Calculated properties

InCu3Sc4 (R-3m, no. 166) was studied in DFT (r2SCAN), where its EFG Vzz (In) equals -2.52 ×10²¹ V/m², its η of the EFG at In equals 0.00, its magnitude of the In quadrupole coupling constant equals 47.0 MHz and its highest NQR transition frequency for In equals 7.83 MHz.
Within DFT (r2SCAN), SrAuAl4Ge2 (R-3m) is found to have an EFG Vzz (Sr) of -0.55 ×10²¹ V/m², a η of the EFG at Sr of 0.00, a magnitude of the Sr quadrupole coupling constant of 4.06 MHz, a highest NQR transition frequency for Sr of 0.677 MHz, an EFG Vzz (Ge) of -2.73 ×10²¹ V/m² and a η of the EFG at Ge of 0.00.
SnRh3CaGe (P-6m2, no. 187) was studied in DFT (r2SCAN), where its EFG Vzz (Sn) equals -14.3 ×10²¹ V/m², its η of the EFG at Sn equals 0.00, its EFG Vzz (Ge) equals -10.3 ×10²¹ V/m², its η of the EFG at Ge equals 0.00, its magnitude of the Ge quadrupole coupling constant equals 48.8 MHz and its highest NQR transition frequency for Ge equals 8.13 MHz.
Within r²SCAN+rVV10, La3As2Te (P-3m1, no. 164) is found to have an EFG Vzz (As) of 1.24 ×10²¹ V/m², a η of the EFG at As of 0.00, a magnitude of the As quadrupole coupling constant of 9.34 MHz, a highest NQR transition frequency for As of 4.67 MHz, an EFG Vzz (Te) of 0.35 ×10²¹ V/m² and a η of the EFG at Te of 0.00.
CoRbBr3 (P63/mmc, no. 194) was studied in r²SCAN+U+rVV10, where its EFG Vzz (Rb) equals 1.59 ×10²¹ V/m², its η of the EFG at Rb equals 0.00, its magnitude of the Rb quadrupole coupling constant equals 5.14 MHz, its highest NQR transition frequency for Rb equals 2.57 MHz, its EFG Vzz (Co) equals 8.13 ×10²¹ V/m² and its η of the EFG at Co equals 0.00.
Within DFT (r2SCAN), BiAgLi2F6 (R3, no. 146) is found to have an EFG Vzz (Ag) of 3.50 ×10²¹ V/m², a η of the EFG at Ag of 0.00, an EFG Vzz (Bi) of -14.5 ×10²¹ V/m², a η of the EFG at Bi of 0.00, a magnitude of the Bi quadrupole coupling constant of 148 MHz and a highest NQR transition frequency for Bi of 24.7 MHz.
Au4TiMg (P4/mmm, no. 123) was studied in DFT (r2SCAN), where its EFG Vzz (Mg) equals 0.49 ×10²¹ V/m², its η of the EFG at Mg equals 0.00, its magnitude of the Mg quadrupole coupling constant equals 2.37 MHz, its highest NQR transition frequency for Mg equals 0.710 MHz, its EFG Vzz (Ti) equals -2.25 ×10²¹ V/m² and its η of the EFG at Ti equals 0.00.
Within DFT (r2SCAN), RhCa4 (I41/amd, no. 141) is found to have an EFG Vzz (Ca) of -2.09 ×10²¹ V/m², a η of the EFG at Ca of 0.38, a magnitude of the Ca quadrupole coupling constant of 2.06 MHz, a highest NQR transition frequency for Ca of 0.435 MHz, an EFG Vzz (Rh) of -5.54 ×10²¹ V/m² and a η of the EFG at Rh of 0.00.
Within DFT (r2SCAN), PtRu2Zr3 (P4/mmm, no. 123) is found to have an EFG Vzz (Ru) of 2.41 ×10²¹ V/m², a η of the EFG at Ru of 0.00, a magnitude of the Ru quadrupole coupling constant of 26.8 MHz and a highest NQR transition frequency for Ru of 8.03 MHz.
Within r²SCAN+U, UGaRbCl6 (P-31c, no. 163) is found to have an EFG Vzz (Rb) of 0.50 ×10²¹ V/m², a η of the EFG at Rb of 0.00, a magnitude of the Rb quadrupole coupling constant of 1.63 MHz, a highest NQR transition frequency for Rb of 0.813 MHz, an EFG Vzz (Ga) of 0.69 ×10²¹ V/m² and a η of the EFG at Ga of 0.00.
Within r²SCAN+rVV10, TaBa3P3O (Pnma, no. 62) is found to have an EFG Vzz (Ta) of -11.9 ×10²¹ V/m², a η of the EFG at Ta of 0.50, a magnitude of the Ta quadrupole coupling constant of 911 MHz, a highest NQR transition frequency for Ta of 190 MHz, an EFG Vzz (O) of -0.31 ×10²¹ V/m² and a η of the EFG at O of 0.98.
ZnBa2Ge3 (Fmmm, no. 69) was studied in DFT (r2SCAN), where its EFG Vzz (Zn) equals 3.73 ×10²¹ V/m², its η of the EFG at Zn equals 0.16, its magnitude of the Zn quadrupole coupling constant equals 11.0 MHz and its highest NQR transition frequency for Zn equals 3.28 MHz.